## K2B2Se7 (C2/c, #15)
r2SCAN+rVV10 results
mean on-site interatomic force constant (IFC) for K: 27 N/m
mean on-site interatomic force constant (IFC) for B: 223 N/m
mean on-site interatomic force constant (IFC) for Se: 148 N/m

## Mn3TiO8 (P63mc, #186)
r2SCAN+U results
mean on-site interatomic force constant (IFC) for Mn: 460 N/m
mean on-site interatomic force constant (IFC) for Ti: 294 N/m
mean on-site interatomic force constant (IFC) for O: 240 N/m

## RbZnBP2O8 (P-1, #2)
r²SCAN results
mean on-site interatomic force constant (IFC) for Rb: 26 N/m
mean on-site interatomic force constant (IFC) for Zn: 199 N/m
mean on-site interatomic force constant (IFC) for B: 492 N/m
mean on-site interatomic force constant (IFC) for P: 1045 N/m
mean on-site interatomic force constant (IFC) for O: 393 N/m

## gray Se
r2SCAN+rVV10 results
mean on-site interatomic force constant (IFC) for Se: 105 N/m

## Cr2Al (I4/mmm, #139)
r²SCAN results
mean on-site interatomic force constant (IFC) for Cr: 179 N/m
mean on-site interatomic force constant (IFC) for Al: 154 N/m

## w-BAs
r²SCAN results
mean on-site interatomic force constant (IFC) for B: 267 N/m
mean on-site interatomic force constant (IFC) for As: 320 N/m

## ZnTa2O6 (Imm2, #44)
r²SCAN results
mean on-site interatomic force constant (IFC) for Zn: 135 N/m
mean on-site interatomic force constant (IFC) for Ta: 479 N/m
mean on-site interatomic force constant (IFC) for O: 229 N/m

## Ge2TeSe (Pmc21)
r2SCAN+rVV10 results
mean on-site interatomic force constant (IFC) for Ge: 63 N/m
mean on-site interatomic force constant (IFC) for Te: 79 N/m
mean on-site interatomic force constant (IFC) for Se: 74 N/m

## MgZnMn2O6 (R3, #146)
r2SCAN+U results
mean on-site interatomic force constant (IFC) for Mg: 164 N/m
mean on-site interatomic force constant (IFC) for Zn: 148 N/m
mean on-site interatomic force constant (IFC) for Mn: 474 N/m
mean on-site interatomic force constant (IFC) for O: 238 N/m

## MgSnSe2 (R-3m)
r²SCAN results
mean on-site interatomic force constant (IFC) for Mg: 48 N/m
mean on-site interatomic force constant (IFC) for Sn: 50 N/m
mean on-site interatomic force constant (IFC) for Se: 61 N/m

## RbCuCl3 (C2/c, #15)
r2SCAN+rVV10 results
mean on-site interatomic force constant (IFC) for Rb: 23 N/m
mean on-site interatomic force constant (IFC) for Cu: 112 N/m
mean on-site interatomic force constant (IFC) for Cl: 66 N/m

## Lu2CCl2 (R-3m, #166)
r2SCAN+rVV10 results
mean on-site interatomic force constant (IFC) for Lu: 189 N/m
mean on-site interatomic force constant (IFC) for C: 162 N/m
mean on-site interatomic force constant (IFC) for Cl: 84 N/m